First-principles data

Task: estimate the the relaxation of a second structure type (r²SCAN) result for antifluorite Li2Te (Fm-3m).
Answer: calculated change of the functional's gap to the rutile form -0.36 eV and change of volume to the rutile form 18.3 %